First-principles data

Q: What does DFT (r2SCAN) give for ScAlCO (space group P6₃mc)?
A: The largest principal value of the r2SCAN BTE lattice thermal conductivity tensor at room temperature is 27.70 W/(m K), the phonon mean-free-path at a normalised accumulated thermal conductivity of 0.5 at room temperature (Peierls–Boltzmann equation, r²SCAN) is 55.6 nm, the direction-averaged phonon thermal conductivity of the isotopically pure crystal at room temperature from the Boltzmann transport equation with r2SCAN is 26.38 W/(m K) and the four-phonon scattering fraction for heat-carrying modes at room temperature from the Boltzmann transport equation with r2SCAN is 3 %.

Task: estimate the r2SCAN+rVV10 result for CaPb3I8 (space group R-3m).
Answer: polar well depth 0.0 meV per atom and polarization switching barrier 0.0 meV per atom

Q: What does DFT (r2SCAN) give for hcp Y (space group P6₃/mmc) (+1.5% biaxial strain in the (0001) plane)?
A: The in-plane ρλ product is 17.07 10⁻¹⁶ Ω m², the ρ_0 × λ (∥ c) is 6.402 10⁻¹⁶ Ω m², the strain energy is 4.164 meV per atom and the average in-plane stress (σ_xx + σ_yy)/2 (tensile > 0) is 1.369 GPa.

Q: What does r2SCAN+U give for In₃PO₄ (space group R3)?
A: The net magnetic moment μ is 0.00 μ_B/atom.